formula	symmetry	method	cell volume [Å³]	number of formula units Z
Na4Ni5O10	C2/m	r²SCAN+U	384.6	2